Compound  Symmetry  System  Method  Remark  Result
CaPd6Sb  P4/mmm  -  DFT (r2SCAN)  -  modulus of rigidity 44.3 GPa; Young's modulus (Y) 119 GPa; Poisson's ratio σ 0.35; volumetric mass density 9.98 g cm⁻³; bulk modulus 130 GPa; AU 0.74
Tl3Pm2TmSe6  C2/m  -  r²SCAN+rVV10  -  valence-band separation Ev1 − Ev2 1.02 eV
YGa2Bi  P4/mmm  -  DFT (r2SCAN)  -  average Bader charge of Y 1.57 e; average Bader charge of Ga -0.45 e; average Bader charge of Bi -0.66 e
monoclinic Al6N2P3As  Cm, #8  neutral phosphorus vacancy (VP) (site 2 of 3), 36-atom cell, from the pure elements  hybrid DFT (HSE06)  doubtful: it includes the strain energy of another functional's geometry  energy of formation 3.44 eV
tetragonal Ti3In  I4/mmm, #139  -  RPA@r²SCAN  -  energy difference ΔE with respect to the Pm-3m phase -22.47 meV/atom
tetragonal Ti2Re3Al2  I4/mmm, #139  -  DFT (r2SCAN)  -  atomic volume 14.7 Å³ per atom
antiperovskite Sr3SbN  Pm-3m, #221  -  r²SCAN+rVV10 and r²SCAN  -  effective LO phonon energy ħω_LO 33 meV
tetragonal Nb3Ir4Ga  P4/mmm, #123  -  DFT (r2SCAN)  -  formation energy per atom -0.60 eV atom⁻¹